Calculated properties

## K$_2$TlBi$_2$F$_{10}$ (potassium thallium bismuth fluoride) in Pmmm, No. 47, (101) surface plane
DFT-r2SCAN results
surface ionization energy: 6.65 eV

## marcasite-type iron diselenide in Pnnm, No. 58, (100) surface plane, top layer Se, then Fe, from the bulk band edges
DFT-r2SCAN results
surface ionization energy: 5.47 eV

## mercurous tungstate in C2/c, No. 15, (010) surface plane
DFT-r2SCAN results
surface ionization energy: 7.02 eV

## ScAsS in Pnma, No. 62, (001) surface plane, top layer Sc, then S, from the bulk band edges
DFT-r2SCAN results
surface ionization energy: 5.93 eV